Calculated properties

* Fe5Ga2B2 in Cmce, No. 64: r2SCAN total spin moment 0.00 μB/formula unit
* Ti3ON3 in I-43m, No. 217: r2SCAN total spin moment 0.00 μB/formula unit
* MnCdS2 in P-4m2: LDA (VWN) (remark: not the ground state) total spin moment 5.0 μB/formula unit
* Ag2SiTe3 in Cc, No. 9: r2SCAN total spin moment 0.00 μB/formula unit
* LiMnSe2 in I-42d: r2SCAN total spin moment 4.0 μB/formula unit
* LaCoSi in P4/nmm: r²SCAN+rVV10 (remark: the magnetic order is undecided) total spin moment 0.00 μB/formula unit
* MnAl in Pm-3m, No. 221: r2SCAN (remark: another spin order may be lower) total spin moment 3.19 μB/formula unit
* Mn3Co3Sb2 in R-3m, No. 166: r2SCAN total spin moment 14.2 μB/formula unit